First-principles data

We ran r²SCAN on AuCo5S8 (F-43m, #216) and found that its magnetic moment is 2.00 μB per formula unit.
We ran r²SCAN+rVV10 on CsAsS6 (Pmn21) and found that its total magnetic moment per formula unit is 0.00 μB.
We ran r²SCAN on CsPbSb (C2/m, #12) and found that its magnetic moment is 0.00 μB per formula unit.
We ran r²SCAN on ScHfN2 (I41/amd) and found that its total magnetic moment is 0.00 μB/formula unit.
We ran GGA-PBEsol on NaO2Pr (I41/amd, #141) (remark: other calculations of this phase find no net moment) and found that its magnetic moment per formula unit is 2.0 μB.
We ran LDA on Fe2PdPt (P4/mmm, #123) and found that its total magnetic moment is 6.56 μB/formula unit.
We ran r²SCAN on tin(II) oxysulfate (C2/m, #12) and found that its magnetic moment is 0.00 μB per formula unit.
When Bi2SbSe4 (C2/m) is calculated with r²SCAN+rVV10, the net moment is 0.00 μB/formula unit.
We ran HSE06 on BiCs2NaO3 (P213, #198) and found that its magnetic moment is 0.00 μB/formula unit.
When CoF6Pd2 (P42/mnm, #136) is calculated with r²SCAN+U, the total spin moment per formula unit is 0.00 μB.
We ran r²SCAN on Rh2FeIn (P4/mmm) and found that its total magnetic moment is 0.00 μB per formula unit.
We ran r²SCAN on MoNi4P (P21/m, #11) (remark: the magnetic order is undecided) and found that its total magnetic moment is 1.45 μB per formula unit.
When alpha-TiNI (Pmmn) is calculated with rev-vdW-DF2, the magnetic moment per formula unit is 0.00 μB.
We ran r²SCAN on TiVO(PO4) (C2/c) and found that its total spin moment is 0.00 μB/formula unit.
When CrMg8Pd40Sb7 (I4/mmm, #139) is calculated with r²SCAN, the total spin moment is 0.00 μB per formula unit.
When Hf5Cr3Zn4N4 (Cm) is calculated with r²SCAN (remark: another spin order may be lower), the magnetic moment is 7.44 μB per formula unit.
We ran r²SCANh on BiCuS2 (Pnma, #62) and found that its net moment is 0.00 μB/formula unit.
We ran r²SCAN on Cd4Li5Sb3Sn (P-42m, #111) and found that its net moment is 0.00 μB/formula unit.
We ran GGA-PBE on Cs2GdI6Rb (P31c, #159) and found that its magnetic moment is 7.0 μB/formula unit.
When HgMn5Te6 (P3m1, #156) is calculated with GGA-PBE (remark: another spin order may be lower), the net magnetic moment per f.u. is 24.97 μB.
When NO2Pa2 (P-3m1, #164) is calculated with r²SCAN, the magnetic moment per formula unit is 0.00 μB.
We ran r²SCAN+rVV10 on CoLiSiTi (F-43m, #216) and found that its magnetic moment is 0.00 μB/formula unit.
We ran r²SCAN+U on lithium nickel oxide (C2/m, #12) and found that its magnetic moment is 0.00 μB per formula unit.
We ran r²SCAN+rVV10 on germanium telluride (R-3m, #166) and found that its total magnetic moment per formula unit is 0.00 μB.